DFT results

crystal, space group, functional, "band gap shift due to zero-point motion, with phonons from r2SCAN [meV]", band gap renormalization at 300 K relative to the static lattice (r2SCAN phonons) [meV], dE_g/dT near 300 K (r2SCAN phonons) [meV/K]
RbMgH3, Pm-3m, "r2SCAN's harmonic phonons, and in part a learned potential's expansion of a structure that it relaxed and DFT didn't", -582, -647, -0.388